Calculated properties

formula	symmetry	functional	volume [Å³ per atom]
V2SiS4	Fd-3m	r2SCAN	17.6